First-principles data

CaRbCO3F in P-6m2 was studied in r²SCAN, where its unit cell volume (7 atoms) equals 105.2 Å³ and its volume per atom equals 15.02 Å³.

Within MS-PBEl, Ti2CAs in P63/mmc is found to have a unit cell volume (Z = 2) of 106.2 Å³.

Within EAM (force field), Al2CuAg in Cm (remark: doubtful: it relaxed to a cell whose proportions differ from the given one's by over 8%) is found to have a unit cell volume of 125.5 Å³, a number of formula units Z of 2 and a volume per atom of 15.69 Å³.

Sn3Ag2Mg3 in Imm2 was studied in r²SCAN, where its conventional cell volume (Z = 2) equals 380.3 Å³.

Within PET-OMAD-S (machine-learned potential), AlGa3BAs5 in R3m is found to have a cell volume V (hexagonal axes) of 626.4 Å³ and a number of atoms in the cell of 30.

Within MACE-MPA-0 (machine-learned potential), LiNaH4O2BrI in Pm is found to have a unit cell volume of 167.3 Å³ and a number of formula units Z of 1.

weberite-type calcium pyroantimonate was studied in r²SCAN, where its unit cell volume equals 559.7 Å³ and its number of atoms in the cell equals 44.

Ga3Sr in Cmcm was studied in r2SCAN+rVV10, where its conventional cell volume equals 354.6 Å³ and its number of atoms in the cell equals 16.

Within rev-vdW-DF2, Sn3STe5 in P3m1 (remark: doubtful) is found to have a cell volume (Z = 1) of 265.0 Å³.

orthorhombic bismuth orthotantalate was studied in GGA-PBE, where its volume of the conventional unit cell (Z = 4) equals 344.6 Å³ and its volume per atom equals 14.36 Å³.

Within GGA-PBEsol, BaPt3Cu2 in P6/mmm is found to have a unit cell volume (6 atoms) of 105.6 Å³.

Al3Co in P4/mmm was studied in PET-OMat-S (machine-learned potential), where its volume of the conventional unit cell (Z = 1) equals 56.90 Å³.